- Mg₅Rh₆As [Immm]: r²SCAN Drude plasma frequency 4.58 eV, rms band velocity at the Fermi level 6.20 ×10⁵ m/s, resistivity–mean free path product (ρλ) 15.1 ×10⁻¹⁶ Ω m², smallest intraband plasma frequency 4.10 eV, maximum plasma frequency 4.85 eV, ρλ along the most favorable axis 13.4 ×10⁻¹⁶ Ω m²
- Ti₆Sn₂As [P-62m]: r²SCAN Drude plasma frequency 2.13 eV, rms band velocity at the Fermi level 2.50 ×10⁵ m/s, resistivity–mean free path product (ρλ) 29.5 ×10⁻¹⁶ Ω m², smallest intraband plasma frequency 1.39 eV, maximum plasma frequency 3.11 eV, ρλ along the most favorable axis 14.2 ×10⁻¹⁶ Ω m²
- Au2PtAl [P4mm]: r²SCAN Drude plasma frequency 6.91 eV, rms band velocity at the Fermi level 10.3 ×10⁵ m/s, resistivity–mean free path product (ρλ) 11.2 ×10⁻¹⁶ Ω m², smallest intraband plasma frequency 6.40 eV, maximum plasma frequency 7.84 eV, ρλ along the most favorable axis 9.56 ×10⁻¹⁶ Ω m²
- Ca2Cu4GeSb3 [P-4m2]: r²SCAN Drude plasma frequency 3.43 eV, rms band velocity at the Fermi level 5.45 ×10⁵ m/s, resistivity–mean free path product (ρλ) 24.5 ×10⁻¹⁶ Ω m², smallest intraband plasma frequency 2.19 eV, maximum plasma frequency 3.91 eV, ρλ along the most favorable axis 19.3 ×10⁻¹⁶ Ω m²
- Ca₂AgAu₆ [P-3m1]: r²SCAN Drude plasma frequency 5.13 eV, rms band velocity at the Fermi level 7.27 ×10⁵ m/s, resistivity–mean free path product (ρλ) 14.9 ×10⁻¹⁶ Ω m², smallest intraband plasma frequency 4.43 eV, maximum plasma frequency 5.45 eV, ρλ along the most favorable axis 13.4 ×10⁻¹⁶ Ω m²
- Y₂Pd₃GaGe₄ [P-4m2]: r²SCAN Drude plasma frequency 4.10 eV, rms band velocity at the Fermi level 7.11 ×10⁵ m/s, resistivity–mean free path product (ρλ) 21.6 ×10⁻¹⁶ Ω m², smallest intraband plasma frequency 2.26 eV, maximum plasma frequency 4.76 eV, ρλ along the most favorable axis 16.6 ×10⁻¹⁶ Ω m²
- Ti4FeZn3 [P4/mmm]: r²SCAN Drude plasma frequency 2.75 eV, rms band velocity at the Fermi level 3.65 ×10⁵ m/s, resistivity–mean free path product (ρλ) 25.1 ×10⁻¹⁶ Ω m², smallest intraband plasma frequency 0.69 eV, maximum plasma frequency 3.34 eV, ρλ along the most favorable axis 17.2 ×10⁻¹⁶ Ω m²
- CaRu₂GeC [Cmcm]: r²SCAN Drude plasma frequency 3.61 eV, rms band velocity at the Fermi level 3.35 ×10⁵ m/s, resistivity–mean free path product (ρλ) 13.4 ×10⁻¹⁶ Ω m², smallest intraband plasma frequency 2.83 eV, maximum plasma frequency 3.96 eV, ρλ along the most favorable axis 11.1 ×10⁻¹⁶ Ω m²
- Hf6FeGe2 [P-62m]: r²SCAN Drude plasma frequency 3.07 eV, rms band velocity at the Fermi level 2.88 ×10⁵ m/s, resistivity–mean free path product (ρλ) 16.9 ×10⁻¹⁶ Ω m², smallest intraband plasma frequency 2.17 eV, maximum plasma frequency 4.34 eV, ρλ along the most favorable axis 8.91 ×10⁻¹⁶ Ω m²
- La3O4Te [P4/mmm]: r²SCAN Drude plasma frequency 2.56 eV, rms band velocity at the Fermi level 4.38 ×10⁵ m/s, resistivity–mean free path product (ρλ) 39.9 ×10⁻¹⁶ Ω m², smallest intraband plasma frequency 0.15 eV, maximum plasma frequency 3.14 eV, ρλ along the most favorable axis 26.6 ×10⁻¹⁶ Ω m²
- Y₂Ni₁₂Si₇ [P-6]: r²SCAN Drude plasma frequency 2.24 eV, rms band velocity at the Fermi level 2.48 ×10⁵ m/s, resistivity–mean free path product (ρλ) 25.8 ×10⁻¹⁶ Ω m², smallest intraband plasma frequency 1.66 eV, maximum plasma frequency 3.09 eV, ρλ along the most favorable axis 15.0 ×10⁻¹⁶ Ω m²
- ScZr₂Rh [Immm]: r²SCAN Drude plasma frequency 4.17 eV, rms band velocity at the Fermi level 4.09 ×10⁵ m/s, resistivity–mean free path product (ρλ) 12.4 ×10⁻¹⁶ Ω m², smallest intraband plasma frequency 3.36 eV, maximum plasma frequency 5.14 eV, ρλ along the most favorable axis 8.58 ×10⁻¹⁶ Ω m²